r²SCAN gives Fe65Hf18Ni17 glass (remark: a learned potential made the glass) a gravimetric density of 9.731 g cm⁻³, a mean coordination number ⟨r⟩ of 12.4, an avg. bond length of 2.664 Å and a formation energy per atom (E_form) of -0.0156 eV per atom. r²SCAN predicts that LiGdSb2 (space group P4/nmm) has a volumetric mass density of 6.79 g cm⁻³, a decomposition energy ΔEd (compound minus competing phases) of 3 meV/atom, an energy of cohesion of 3.60 eV per atom and a DOS at EF of 0.20 per eV per atom. a learned potential gives amorphous Al2O3-SrO-SiO2-MgO (molar ratio 20.5:32.5:24.1:22.9) a specific mass of 3.284 g cm⁻³, a total atomic number density of 72.109 atoms/nm³ and a mean cation coordination number of 4.972. r²SCAN predicts that Ti3Ni2Ir (space group Cmmm) has a volumetric mass density of 9.02 g cm⁻³. r²SCAN+rVV10 predicts that amorphous Te49Si31Ge20 (remark: a learned potential made the glass) has a specific mass of 4.56 g cm⁻³. r²SCAN+rVV10 predicts that amorphous Ta74Si18Ge8 oxide (remark: a learned potential made the glass) has a gravimetric density of 6.251 g cm⁻³, a Young's modulus of 85.049 GPa, a mean cation coordination number of 5.180, an avg. bond length of 1.890 Å and a formation energy per atom (E_form) of -2.905 eV per atom. r²SCAN gives Ti4B2N (space group P21/m) a volumetric mass density of 4.70 g cm⁻³, a decomposition energy ΔEd (compound minus competing phases) of 43 meV/atom, an energy of cohesion of 6.22 eV per atom and a DOS at EF of 0.53 per eV per atom. r²SCAN gives Pd2PtCu2 (space group Cmmm, No. 65) a volumetric mass density of 12.7 g cm⁻³. r²SCAN+rVV10 gives ScInHfS5 (space group Cm) a volumetric mass density of 4.60 g cm⁻³, a decomposition energy ΔEd (compound minus competing phases) of 73 meV/atom and an energy of cohesion of 5.15 eV per atom. r²SCAN gives SrTaVO6 (space group P21/c, No. 14) a volumetric mass density of 5.52 g cm⁻³ and an energy of cohesion of 6.55 eV per atom. r²SCAN gives Ti2CuC (space group P63/mmc, No. 194) a volumetric mass density of 5.51 g cm⁻³, a decomposition energy ΔEd (compound minus competing phases) of 150 meV/atom, an energy of cohesion of 5.68 eV per atom and a DOS at EF of 0.84 per eV per atom. r²SCAN+rVV10 gives MgZrSnO4 (space group Pc, No. 7) a volumetric mass density of 5.16 g cm⁻³, a decomposition energy ΔEd (compound minus competing phases) of 78 meV/atom and an energy of cohesion of 6.07 eV per atom.